First-principles data

MgNb₂S₄ (Pnnm, orthorhombic) by r²SCAN => shear modulus 61.0 GPa, Young's modulus 150 GPa, Poisson's coefficient ν 0.23, calculated density 4.44 g/cm3, inverse volume compressibility 92.2 GPa, universal elastic anisotropy index 0.21
Rh₂CuAl (P4/mmm, tetragonal) by r²SCAN (remark: doubtful: differences from other cells or methods may come from unequal k-meshes, smearings or other settings) => lowest Γ-point phonon frequency excluding acoustic modes (imaginary reported as negative) 99.95 cm-1
In₁₅Bi₄Sb (P4/mmm, tetragonal) by r2SCAN+rVV10 => lightness (L*) 92, redness (a*) 2, CIE b* 1, CIELAB chroma C* 2
Ta₂GaC MAX phase (P6₃/mmc, hexagonal), +1.2% equibiaxial strain in (0001) by PBEsol (remark: without LO-TO splitting) => maximum zone-center phonon frequency (no LO-TO splitting) 675 cm-1
Ca₃Ge₂O₇(010) slab (Cmc2₁, orthorhombic) by r²SCAN (remark: perhaps lowered by a distortion) => surface energy 1.1 J/m^2
La₂TiNbGe₂ (P4̄m2, tetragonal), (001)-plane biaxial strain: +2%, cell clamped out of plane by PBEsol => average DOS within approximately ±0.2 eV of the Fermi level 1.090 states/eV per atom, strain-induced change in total energy 9.676 meV per atom, mean in-plane stress (negative in compression) 3.309 GPa
InAl₅As₃Sb₃ (P3m1, trigonal) by revM11 => theoretical lowest direct band-gap energy E_dir 5.179 eV
manganese orthotitanate (Imma, orthorhombic) by r2SCAN+U => calculated density 4.51 g/cm3, energy above the convex hull of competing phases 25 meV per atom [experimental value: Mn2TiO4 (β, cubic spinel, Fd-3m): density = 4.506 g/cm³ (X-ray density)]
Na4PbCe3S8 (R-3m) by r²SCAN => formation energy from the elements -1.8 eV per atom
LuAu₄ (I4/mmm, tetragonal) by optB86b-vdW => average DOS within approximately ±0.2 eV of the Fermi level 0.389 states/eV per atom
CdZn4Te4Se (Imm2) by r2SCAN+rVV10 => bandgap pressure coefficient αP 78.6 meV/GPa, theoretical derivative of the band gap with respect to ln V -4.14 eV, theoretical volume deformation potential of the minimum direct band gap -4.14 eV, inverse volume compressibility 52.6 GPa
rubidium neodymium tetraphosphate (C2/c, monoclinic), absolute temperature 300 K by r²SCAN => κ_lat (a axis) 1.4 W/(m·K), phonon thermal conductivity along b 1.3 W/(m·K), lattice part of the thermal conductivity along c 1.2 W/(m·K)
ordered AgIn₀.₅Al₀.₅Se₂ (I4̄, tetragonal), Cr substituting for In, growth conditions giving the lowest defect formation energy by r2SCAN+rVV10 with HSE06 band edges => formation energy for EF in the middle of the band gap 1.31 eV
Sr₂CaAl₂As₄ (C2/m, monoclinic), mobile holes (h⁺) by r2SCAN with spin–orbit coupling (remark: The undoped crystal's own electrons and holes change the coefficient by 10 μV/K or more up to 10¹⁸ per cm³ at 600 K and up to 10¹⁹ at 900 K, and the second set's often at heavier doping and lower temperature too. Those values, of which some even have their sign reversed, hang on the gap, and on giving electrons and holes the same relaxation time. r2SCAN usually makes a gap too narrow. HSE06 gives these bands a gap of 0.78 eV) => peak τ-scaled power factor σS²/τ at room temperature 9.5 ×10¹⁰ W/(m K² s), peak τ-scaled power factor σS²/τ at 600 K 25 ×10¹⁰ W/(m K² s), peak τ-scaled power factor σS²/τ at 900 K 39 ×10¹⁰ W/(m K² s)
W₆PCl₁₇ (C2, monoclinic) by r2SCAN+U+rVV10 and PBEsol+U => maximum TSM electromechanical coupling k² 1.4 %, maximum effective transverse piezoelectric coefficient e31,f 0.06 C/m², maximum piezoelectric energy-harvesting figure of merit (FOM) 0.05 GPa
GaOF (P4₁2₁2, tetragonal), absolute temperature 300 K by r²SCAN => 3rd-order/2nd-order force ratio in percent for thermal displacements with classical statistics 15, % of heat-carrying phonon scattering from 4ph processes 7, percentage of lattice thermal conductivity from wave-like tunnelling 3
EuYAl₆(BO₃)₈ (C2, monoclinic) by r²SCAN => net spin moment 0.1 μ_B/atom
Mn₃Ga₂Ge (Amm2, orthorhombic) by r²SCAN => shear modulus 58 GPa, Young's modulus 140 GPa
La₃Gd₅O₁₂ (I2₁2₁2₁, orthorhombic), absolute temperature 300 K by r²SCAN => wavenumber below which modes carry 50% of the heat in a polycrystal with 100 nm grains 57 cm-1, wavenumber below which modes carry 90% of the heat in a polycrystal with 100 nm grains 129 cm-1
ordered Mg₀.₅Cd₀.₅O (Cm, monoclinic), vacant O site, 2a (0.31, 0, 0.46), allowed μi giving the lowest defect ΔHf by r2SCAN with HSE06 band edges (remark: further charges may be stable) => formation energy at the VBM for charge state +2 -1.95 eV, formation energy at the VBM for charge state +1 -0.68 eV, formation energy at the VBM for charge state 0 0.56 eV
Ca (100) [Fm3̄m] deposited on Ba₃GeO (010) [Pnma] by r2SCAN+rVV10 => shortest interfacial contact distance 2.25 angstrom, interface dipole 1.41 eV
V6CrCo (Pm-3) by r²SCAN => smallest vanadium–vanadium separation d_min 2.31 angstrom, shortest V–Co distance 2.60 angstrom, shortest V–Cr distance 2.61 angstrom
Hf₂ON₂ (I4/mmm, tetragonal), C substituting for N by r2SCAN with HSE06 band edges => zero-phonon line energy E_ZPL for capture of an electron by the defect with charge 0 1.96 eV, Franck–Condon relaxation energy on electron trapping by the 0 charge state 0.51 eV, average phonon energy for electron capture in charge state 0 61 meV, lower limit on the Huang–Rhys factor for electron capture by a center of charge 0 8.4, PL peak position for radiative electron capture by the 0 charge state 1.45 eV
CaAl2O4 (P21) by r²SCAN => formation energy from the elements -3.3 eV per atom [experimental value: CaAl2O4 (P21/c): formation enthalpy = -2326.3 kJ/mol (298.15 K)]